Simulation summary

formula	space group	theory	result
cubic Na₄Al₃Ge₃O₁₂Br	#218	r2SCAN meta-GGA	highest phonon frequency 955 cm-1; mean phonon frequency 391 cm-1; Debye temperature of the mean phonon frequency 751 K; widest phonon gap 154 cm-1; zero point energy 72.8 meV/atom; isochoric specific heat at 298 K 0.633 J/(g K)
Ca(HSeO3)2·H2O	P-1	r2SCAN meta-GGA	highest phonon frequency 3493 cm-1; highest longitudinal phonon frequency at gamma 3493 cm-1; mean phonon frequency 725 cm-1; Debye temperature of the mean phonon frequency 1392 K; widest phonon gap 751 cm-1; zero point energy 134.9 meV/atom
monoclinic ZnSnSbP	#9	r²SCAN+rVV10	highest phonon frequency 343 cm-1; highest longitudinal phonon frequency at gamma 343 cm-1; mean phonon frequency 172 cm-1; Debye temperature of the mean phonon frequency 331 K; widest phonon gap 99 cm-1; zero point energy 32.1 meV/atom
monoclinic Na₃SnSi₃O₉F	#12	r2SCAN meta-GGA	highest phonon frequency 1157 cm-1; highest longitudinal phonon frequency at gamma 1157 cm-1; mean phonon frequency 437 cm-1; Debye temperature of the mean phonon frequency 839 K; widest phonon gap 91 cm-1; zero point energy 81.3 meV/atom